According to HSE, RbK2AgF6 (space group P21/c) has a calculated direct band gap of 4.02 eV. According to r²SCAN+U, V7InO18 (space group P-1) has a calculated direct band gap of 0.91 eV and a calculated band-gap energy (incl. SOC) of 0.89 eV. According to r²SCAN0, CoGa2O4 (space group Imma) (on the r2SCAN+U structure) has a calculated direct band gap of 3.84 eV. According to HSE, AuNa2TeI6 (space group P1) has a calculated direct band gap of 0.72 eV.